Simulation summary

Ti3NiRh2GaAl2 in Amm2, no. 38 by r²SCAN → elastic modulus c11 246 GPa, elastic modulus c12 118 GPa, elastic modulus c13 112 GPa, elastic modulus c22 284 GPa, elastic modulus c23 136 GPa, elastic modulus c33 282 GPa